First-principles data

compound & space group & functional & result \\
\hline
BaCr$_{6}$S$_{8}$ & R$\bar{3}$ & r²SCAN & Ba-site V$_{zz}$ -8.44 ×10²¹ V/m²; electric field gradient asymmetry η at the barium nucleus 0.23; unsigned quadrupole coupling constant (QCC) of Ba 48.1 MHz; maximum barium nuclear quadrupole resonance (NQR) frequency 24.3 MHz; Cr-site V$_{zz}$ -1.89 ×10²¹ V/m²; electric field gradient asymmetry η at the chromium nucleus 0.77 \\
S$_{4}$Sc$_{6}$Si & Cmcm & r²SCAN & Si-site V$_{zz}$ 2.73 ×10²¹ V/m²; electric field gradient asymmetry η at the silicon nucleus 0.76 \\